Computed values

Calculations on PtTiS4 (P2/m) with r2SCAN+rVV10 yield a unit cell volume of 115.9 Å³ and a number of formula units Z of 1.
Calculations on Zn₂Cd₂S₃Se (P3m1, #156) with r2SCAN yield a unit cell volume of 185.2 Å³ and a number of formula units Z of 1.
Calculations on Zn₃Pt₂Pd₂Mn (Pmmm, #47) with r2SCAN+rVV10 yield a unit-cell volume of 112.7 Å³ and a number of atoms in the cell of 8.
Calculations on CoMn₇ (Im-3m, #229) with r2SCAN yield a cell volume (16 atoms) of 222.7 Å³.
Calculations on rhombohedral potassium niobate with RPBE yield a cell volume (hexagonal axes) of 210.8 Å³ and a number of atoms in the cell of 15.
With r2SCAN, we obtain for AlScCu₂Se₄ (Fmm2, #42) a unit cell volume (Z = 4) of 731.6 Å³ and a volume per atom of 22.86 Å³.
With r2SCAN+rVV10, we obtain for Ba₃SbBr₃ (Pm-3m, #221) a unit cell volume of 306.4 Å³, a number of atoms in the cell of 7 and a volume per atom of 43.77 Å³.
With r2SCAN+rVV10, we obtain for BiSn₂Ba (Cm, #8) a volume of the conventional unit cell (Z = 8) of 1037 Å³.
Calculations on barium digermanide (BaGe₂) (P-3m1, #164) with r2SCAN+rVV10 yield a cell volume V of 82.47 Å³ and a number of formula units Z of 1.
With r2SCAN, we obtain for MoW₅Ta₆ (Immm, #71) a conventional cell volume (Z = 2) of 402.4 Å³.
With r2SCAN, we obtain for MgY₂O₄ (Cmc2₁, #36) a volume of the conventional unit cell (Z = 4) of 348.3 Å³ and a volume per atom of 12.44 Å³.
Calculations on MgCdSSe (P3m1, #156) with PET-OMat-S+D3(BJ) (machine-learned potential) yield a cell volume of 101.9 Å³ and a number of formula units Z of 1.
With mBEEF, we obtain for AgHg2GaTe4 (I-42m) a cell volume (Z = 2) of 521.4 Å³.
With r2SCAN+rVV10, we obtain for Sr3BeO4 (Pnma) a conventional cell volume of 938.2 Å³ and a number of formula units Z of 8.
With r2SCAN, we obtain for PtRuMoNb (Pmmm, #47) a volume of the unit cell (4 atoms) of 61.35 Å³.
Calculations on δ-yttrium dihydride with vdW-DF-cx yield a cell volume (Z = 4) of 137.4 Å³.